Calculated properties

| Crystal | Symmetry | Theory | Result |
|---|---|---|---|
| tetragonal Rb4IrO5 | I4 | r2SCAN | Ir–O nearest-neighbor distance 1.85 Å; Rb–O nearest-neighbor distance 2.75 Å |
| tetragonal Sr2NiCuN | P4/mmm | r2SCAN | Ni–N nearest-neighbor distance 1.79 Å; Sr–N nearest-neighbor distance 2.67 Å; Sr–Cu nearest-neighbor distance 3.21 Å |
| orthorhombic ScRh3Si2 | Imma | r2SCAN | Rh–Si nearest-neighbor distance 2.38 Å; Sc–Rh nearest-neighbor distance 2.94 Å |
| bonattite (CuSO4·3H2O) | - | r2SCAN | H–O nearest-neighbor distance 0.98 Å; S–O nearest-neighbor distance 1.47 Å; Cu–O nearest-neighbor distance 1.95 Å |
| monoclinic K2LiMn(CO3)(PO4) | P2_1/m | r2SCAN+U | C–O nearest-neighbor distance 1.28 Å; P–O nearest-neighbor distance 1.54 Å; Li–O nearest-neighbor distance 1.89 Å; Mn–O nearest-neighbor distance 2.03 Å; K–O nearest-neighbor distance 2.64 Å |
| tetragonal Cs2RhBr4F2 | I4/mmm | r2SCAN+rVV10 | Rh–F nearest-neighbor distance 1.92 Å; Rh–Br nearest-neighbor distance 2.48 Å; Cs–Br nearest-neighbor distance 3.66 Å |
| monoclinic Ca3Co2O6 | C2/c | r2SCAN+U | Co–O nearest-neighbor distance 1.90 Å; Ca–O nearest-neighbor distance 2.31 Å |
| NaPdH2 | P4/mmm | r2SCAN | Pd–H nearest-neighbor distance 1.77 Å; Na–H nearest-neighbor distance 2.47 Å |